Calculated properties

With r2SCAN meta-GGA, we obtain for KTl3Zn2F8 in P-3m1 a nearest-neighbour bond length d(Zn–F) of 1.89 Å, a nearest-neighbour bond length d(Tl–F) of 2.37 Å and a nearest-neighbour bond length d(K–F) of 2.55 Å.
Calculations on CsNaTiO3 in Cmcm with r2SCAN meta-GGA yield a nearest-neighbour bond length d(Ti–O) of 1.75 Å, a nearest-neighbour bond length d(Na–O) of 2.38 Å and a nearest-neighbour bond length d(Cs–O) of 2.90 Å.
With r2SCAN meta-GGA, we obtain for TiVCr in Amm2 a closest Cr–Cr contact distance of 2.39 Å, a nearest-neighbour bond length d(V–Cr) of 2.42 Å, a nearest-neighbour bond length d(Ti–Cr) of 2.76 Å and a nearest-neighbour bond length d(Ti–V) of 2.77 Å.
Calculations on RbAtCl4 in I4/mcm with r2SCAN+rVV10 yield a nearest-neighbour bond length d(At–Cl) of 2.58 Å and a nearest-neighbour bond length d(Rb–Cl) of 3.30 Å.
With r2SCAN meta-GGA, we obtain for MoNi2Pd in P4/mmm a nearest-neighbour bond length d(Mo–Ni) of 2.59 Å and a nearest-neighbour bond length d(Ni–Pd) of 2.64 Å.
With r2SCAN meta-GGA, we obtain for LaMn4Ge6 in Cm a nearest-neighbour bond length d(Mn–Ge) of 2.35 Å and a nearest-neighbour bond length d(La–Ge) of 3.23 Å.
With r2SCAN+U, we obtain for RbSrCrO4 in P21/m a nearest-neighbour bond length d(Cr–O) of 1.69 Å, a nearest-neighbour bond length d(Sr–O) of 2.51 Å and a nearest-neighbour bond length d(Rb–O) of 2.96 Å.
Calculations on Rb2PbMgF6 in Fm-3m with r2SCAN meta-GGA yield a nearest-neighbour bond length d(Mg–F) of 1.99 Å, a nearest-neighbour bond length d(Pb–F) of 2.41 Å and a nearest-neighbour bond length d(Rb–F) of 3.12 Å.
With r2SCAN+U, we obtain for Cs4Mn3F10 in I4/mmm a nearest-neighbour bond length d(Mn–F) of 2.09 Å and a nearest-neighbour bond length d(Cs–F) of 3.06 Å.
Calculations on Sr2In7Ge in P-4m2 with r2SCAN meta-GGA yield a closest In–In contact distance of 2.79 Å, a nearest-neighbour bond length d(In–Ge) of 2.87 Å and a nearest-neighbour bond length d(Sr–In) of 3.74 Å.
Calculations on K2CaH3F in Immm with r2SCAN meta-GGA yield a nearest-neighbour bond length d(Ca–H) of 2.19 Å, a nearest-neighbour bond length d(Ca–F) of 2.21 Å and a nearest-neighbour bond length d(K–H) of 2.67 Å.
With r2SCAN meta-GGA, we obtain for Sr5CrN5 in C2/m a nearest-neighbour bond length d(Cr–N) of 1.73 Å and a nearest-neighbour bond length d(Sr–N) of 2.51 Å.
With r2SCAN meta-GGA, we obtain for Ni2Pd in Immm a closest Ni–Ni contact distance of 2.50 Å and a nearest-neighbour bond length d(Ni–Pd) of 2.56 Å.
Calculations on KFeCl2F in P4/mmm with r2SCAN+U yield a nearest-neighbour bond length d(Fe–F) of 1.98 Å, a nearest-neighbour bond length d(Fe–Cl) of 2.55 Å and a nearest-neighbour bond length d(K–Cl) of 3.23 Å.
Calculations on Na5CuAs2 in P63/mmc with r2SCAN meta-GGA yield a nearest-neighbour bond length d(Cu–As) of 2.27 Å, a nearest-neighbour bond length d(Na–Cu) of 2.92 Å and a nearest-neighbour bond length d(Na–As) of 2.94 Å.
With r2SCAN meta-GGA, we obtain for MgTi5Pt6 in Immm a nearest-neighbour bond length d(Ti–Pt) of 2.70 Å and a nearest-neighbour bond length d(Mg–Pt) of 2.75 Å.